Simulation summary

* monoclinic Sr2PdTeO6 (C2/m, no. 12): HSE06 calculated band gap 3.21 eV
* monoclinic Ag2CdGeSe2Te2 (C2, no. 5), [010] axis strained uniaxially by -1%: PET-MAD-S 1.6 (machine-learned potential) lowest optical phonon at the zone centre (negative if imaginary) 28.85 cm⁻¹
* orthorhombic La3Ni4P4 (Immm, no. 71): r²SCAN mean interband ε2 from 800 to 2500 nm 27
* orthorhombic N3I (Cmc21, no. 36), external pressure of 4 GPa: LDA volume 15.6 Å³/atom
* trigonal RbV(SO4)2 (P-3, no. 147): HSE06 calculated band gap 3.27 eV
* rhombohedral TlGa3F12 (R-3m, no. 166): r²SCAN volume 17.6 Å³/atom
* hexagonal Cs3BiF8 (P63mc, no. 186): r²SCAN electrons per atom (filled shells, F 2p) 5.6, band centre from the valence band top (filled shells, F 2p) -2.90 eV
* HfZrIrCu (F-43m): r²SCAN nearest neighbours (Hf–Cu) 2.83 Å, nearest neighbours (Hf–Ir) 2.83 Å, nearest neighbours (Zr–Ir) 2.83 Å
* hexagonal HfZrCSe (P63mc, no. 186): r2SCAN+SOC volume 16.2 Å³/atom
* La6Zn5Al (Cmmm): r²SCAN interband ε2 (3 eV) 8.5, interband ε2 (5 eV) 5.5
* Sm(IO3)3 (P21/c): HSE06 (remark: 4f levels left out) calculated band gap 4.99 eV
* FeGeSi30 (P1), (121) surface, no spin: r²SCAN (remark: may be polar) surface energy 1.44 J/m2